Calculated properties

We ran rev-vdW-DF2 on SbCl3 (Ama2) (remark: doubtful) and found that its conventional cell volume (Z = 4) is 525.9 Å³.
When La2ZrS5 (lanthanum zirconium sulfide) (No. 62) is calculated with r2SCAN+rVV10, the conventional cell volume is 699.8 Å³, the number of atoms in the cell is 32 and the volume per atom is 21.87 Å³.
When Ca3Mn2O7 (calcium manganese oxide) (No. 63) is calculated with MACE-MPA-0 (machine-learned potential), the conventional cell volume is 560.5 Å³ and the number of formula units Z is 4.
We ran r2SCAN+rVV10 on SnSeS (P63mc) and found that its conventional cell volume is 147.6 Å³ and its number of atoms in the cell is 6.
When PtPdSi2 (P21/m) is calculated with PET-OMat-S (machine-learned potential), the conventional cell volume is 121.7 Å³, the number of formula units Z is 2 and the volume per atom is 15.21 Å³.
When 2H-WS2 (P63/mmc) is calculated with LDA, the conventional cell volume (6 atoms) is 103.0 Å³ and the volume per atom is 17.16 Å³.
We ran PBEsol+D3(BJ) on AlBN2 (No. 156) and found that its conventional cell volume (Z = 1) is 32.40 Å³.
We ran r2SCAN on NaAgF5 (C2/c) and found that its conventional cell volume (Z = 4) is 431.5 Å³.
When Ag2CdSiSTe3 (No. 1) is calculated with r2SCAN, the conventional cell volume is 463.5 Å³, the number of atoms in the cell is 16 and the volume per atom is 28.97 Å³.
We ran SevenNet-l3i5 (machine-learned potential) on Pb2SeSO6 (No. 6) and found that its conventional cell volume (10 atoms) is 162.4 Å³.
We ran LDA on Sr2TiMoO6 (I4/m) and found that its conventional cell volume is 234.4 Å³ and its number of atoms in the cell is 20.
When intermetallic La3Al (No. 221) is calculated with PBEsol, the conventional cell volume (4 atoms) is 116.7 Å³.
We ran r2SCAN+rVV10 on intermetallic CsHf3Pd5 (No. 38) and found that its conventional cell volume is 891.7 Å³, its number of atoms in the cell is 36 and its volume per atom is 24.77 Å³.
When ordered Hf0.75Zr0.25N (No. 221) is calculated with r2SCAN, the conventional cell volume (8 atoms) is 93.61 Å³.
We ran r2SCAN on MnNi2 (P-3m1) and found that its conventional cell volume (3 atoms) is 31.15 Å³.
When scandium oxysulphide (No. 194) is calculated with r2SCAN, the conventional cell volume (10 atoms) is 136.2 Å³ and the volume per atom is 13.62 Å³.
We ran vdW-DF2 on GdFeO3-type YTiO3 and found that its conventional cell volume is 245.2 Å³ and its number of formula units Z is 4.
When intermetallic Ti2AgAl (No. 139) is calculated with optB86b-vdW, the conventional cell volume (Z = 2) is 130.2 Å³ and the volume per atom is 16.27 Å³.
We ran HSE06 on AgHf2O3(BO3) (No. 14) and found that its conventional cell volume (40 atoms) is 456.4 Å³.
We ran LDA on Cd2Mg2S3Se (Pmm2) and found that its conventional cell volume is 190.2 Å³ and its number of atoms in the cell is 8.
We ran r2SCAN+U+rVV10 on CuFeBr4 (copper iron bromide) (No. 82) and found that its conventional cell volume (12 atoms) is 333.1 Å³ and its volume per atom is 27.76 Å³.
We ran r2SCAN+SOC on VWP2 (P-3m1) and found that its conventional cell volume is 55.19 Å³, its number of atoms in the cell is 4 and its volume per atom is 13.80 Å³.
We ran r2SCAN+rVV10 on tetragonal CsPb2Cl5 and found that its conventional cell volume is 947.2 Å³ and its number of formula units Z is 4.
We ran r2SCAN on GaAlO3 (Pna21) and found that its conventional cell volume is 380.4 Å³, its number of formula units Z is 8 and its volume per atom is 9.510 Å³.
When Hg2TcF5 (C2/m) is calculated with r2SCAN+rVV10, the conventional cell volume is 278.1 Å³ and the number of formula units Z is 2.
When elemental silicon (No. 166) is calculated with PBEsol, the conventional cell volume (hexagonal axes, 9 atoms) is 126.6 Å³.
We ran PBEsol on KAuCl2 (C2/m) and found that its conventional cell volume is 300.9 Å³ and its number of formula units Z is 2.
When VPtSi (vanadium platinum silicide) (No. 216) is calculated with MACE-MPA-0 (machine-learned potential), the conventional cell volume is 193.8 Å³, the number of atoms in the cell is 12 and the volume per atom is 16.15 Å³.
We ran r2SCAN on In2Al2AsP3 (No. 156) and found that its conventional cell volume (8 atoms) is 189.0 Å³.
When Au3Ag (Cmmm) is calculated with PET-OMat-S (machine-learned potential), the conventional cell volume (8 atoms) is 143.0 Å³.
We ran r2SCAN+rVV10 on C16H17ClO (No. 2) and found that its conventional cell volume is 606.9 Å³ and its number of atoms in the cell is 70.
We ran HSEsol on KBa16Ag15Sb15P (No. 187) and found that its conventional cell volume is 1473 Å³, its number of atoms in the cell is 48 and its volume per atom is 30.68 Å³.